r²SCAN+rVV10 predicts that Rb2HgTe2 [C2/m] has a volume of the unit cell of 449.4 Å³ and a number of formula units Z of 2. MACE-MPA-0 (machine-learned potential) gives AlLa2O6Ru [P4/mmm] a volume of the unit cell (Z = 1) of 118.7 Å³. r²SCAN+rVV10 gives Al2TeS2 [I41md] a volume of the unit cell (Z = 4) of 503.2 Å³. r²SCAN+rVV10 gives AuCs [Cmmm] a volume of the unit cell (Z = 4) of 289.8 Å³. DFT (r2SCAN) predicts that CuGa2Si2 [R-3m] has a volume of the unit cell (hexagonal axes) of 241.2 Å³ and a number of formula units Z of 3. DFT (PBEsol) gives LuNbO4 [I41/amd] a volume of the unit cell (24 atoms) of 334.1 Å³. r²SCAN+rVV10 gives C30H40S8 [P-1] a volume of the unit cell of 781.6 Å³ and a number of formula units Z of 1. DFT-LDA predicts that Ba2AuBi [Fm-3m] has a volume of the unit cell (Z = 4) of 535.1 Å³ and a volume per atom of 33.44 Å³. LAK predicts that Ag3Ir [Pm-3m] has a volume of the unit cell (4 atoms) of 71.43 Å³. r²SCAN+rVV10 gives As22MoSbSe24Te12 [Pm] a volume of the unit cell of 1570 Å³ and a number of atoms in the cell of 60. revTPSS predicts that Mo3Ru [P4/mmm] has a volume of the unit cell of 60.39 Å³ and a number of atoms in the cell of 4. MACE-MPA-0 (machine-learned potential) predicts that As3BiGa7N3 [R3m] has a volume of the unit cell (hexagonal axes, 42 atoms) of 828.4 Å³. DFT (PBEsol) predicts that FeIr7 [Fm-3m] (remark: not the ground state) has a volume of the unit cell of 441.1 Å³, a number of formula units Z of 4 and a volume per atom of 13.78 Å³. PET-MAD-S 1.6 (machine-learned potential) gives AsBi3SbSe2 [P-1] a volume of the unit cell of 434.3 Å³ and a number of formula units Z of 2. DFT (r2SCAN) predicts that Au2TeS [Cmc21] (remark: doubtful: it relaxed to a cell whose proportions differ from the given one's by over 8%) has a volume of the unit cell of 407.2 Å³, a number of atoms in the cell of 16 and a volume per atom of 25.45 Å³. optPBE-vdW gives HfSe8Ti3 [P-3m1] a volume of the unit cell of 285.5 Å³ and a number of formula units Z of 1.